Q: What does DFT (r2SCAN) give for Al4P3Sb [P3m1] (on the lattice of Ga4P3Sb)?
A: The frequency of the lowest Γ-point optical mode (negative values denote imaginary frequencies) is 56.05 1/cm.

Q: What does hybrid DFT (HSE06) give for NaCeTi2O6 [R32]?
A: The maximum magnitude of the atomic-sphere moment μ(Ce) is 0.92 μB.

Task: estimate the hybrid DFT (HSE06) result for tetragonal Al2BeSiN4 [I-4, tetragonal].
Answer: enthalpy of formation -1.4 eV atom⁻¹

Q: What does hybrid DFT (HSE06) give for trigonal Sr2BaCs3Br9 [P-3m1, trigonal]?
A: The calculated energy gap is 5.3 eV.

Q: What does r²SCAN+rVV10 with HSE06 band edges give for a SrSn(111) contact to ZrSe3(001) (remark: this method failed a lab check: a barrier's change between two metals on one substrate)?
A: The φ_Bn is 0.17 eV and the φ_Bp is 0.78 eV.

Q: What does DFT (r2SCAN) give for Fe0.74Sn0.26 metallic glass (remark: a learned potential made the glass; some cells are partly ordered)?
A: The density ρ is 7.87 g/cc.

Q: What does DFT (r2SCAN) give for tetragonal BaGe2P2 [P42mc, tetragonal]?
A: The DOS effective mass m_d* of the conduction band is 0.89 m_e, the N_C (300 K) is 2.1e+19 per cm³, the splitting between the lowest and second-lowest conduction bands is 0.32 eV, the hole eff. mass is 0.38 m_e, the valence-band density-of-states effective mass is 0.36 m_e and the effective density of states in the valence band at 300 K is 5.4e+18 per cm³.

Task: estimate the r²SCAN with spin–orbit coupling result for monoclinic Ce2NaK3O6 [C2/m, monoclinic].
Answer: valence-band spin-splitting energy 0.00 meV, valence-band linear Rashba/Dresselhaus spin-splitting coefficient 0.00 eV Å, spin splitting of the conduction band 0.00 meV and spin-splitting coefficient α for conduction electrons 0.00 eV Å